compound & symmetry & method & average nearest-neighbor distance around Si (CN = 4) [Å] \\
\hline
CaZrSi2O7 & C2, no. 5 & r2SCAN meta-GGA & 1.631 \\